compound  space group  functional  result
Ir2CuAl8 intermetallic  No. 71  r²SCAN  elastic constant (C44) 80.6 GPa; elastic constant (C55) 105 GPa; elastic constant (C66) 35.0 GPa
LaMg3Al8 intermetallic  No. 156  r²SCAN  elastic constant (C11) 107 GPa; elastic constant (C12) 49.5 GPa; elastic constant (C13) 46.3 GPa; elastic constant (C33) 116 GPa; elastic constant (C44) 36.8 GPa; elastic constant (C14) 3.2 GPa
Sc2PdAuGa4 intermetallic  No. 38  r²SCAN  elastic constant (C11) 161 GPa; elastic constant (C12) 97.5 GPa; elastic constant (C13) 71.0 GPa; elastic constant (C22) 200 GPa; elastic constant (C23) 69.3 GPa; elastic constant (C33) 212 GPa
SrYIn6 intermetallic  No. 123  r²SCAN  elastic constant (C11) 75.8 GPa; elastic constant (C12) 33.2 GPa; elastic constant (C13) 32.3 GPa; elastic constant (C33) 77.7 GPa; elastic constant (C44) 30.3 GPa; elastic constant (C66) 29.8 GPa
Ag3AuS2  R32  r²SCAN  elastic constant (C11) 65.9 GPa; elastic constant (C12) 51.1 GPa; elastic constant (C13) 34.6 GPa; elastic constant (C33) 59.4 GPa; elastic constant (C44) 1.8 GPa; elastic constant (C14) -1.3 GPa
lanthanum yttrium sulfide  No. 11  r²SCAN  elastic constant (C11) 124 GPa; elastic constant (C12) 49.6 GPa; elastic constant (C13) 51.6 GPa; elastic constant (C22) 146 GPa; elastic constant (C23) 52.8 GPa; elastic constant (C33) 123 GPa
FePd2 intermetallic  No. 139  r²SCAN  elastic constant (C11) 211 GPa; elastic constant (C12) 128 GPa; elastic constant (C13) 169 GPa; elastic constant (C33) 193 GPa; elastic constant (C44) 85.7 GPa; elastic constant (C66) 63.7 GPa
W3PdB3  Cmcm  r²SCAN  elastic constant (C11) 522 GPa; elastic constant (C12) 272 GPa; elastic constant (C13) 232 GPa; elastic constant (C22) 472 GPa; elastic constant (C23) 217 GPa; elastic constant (C33) 477 GPa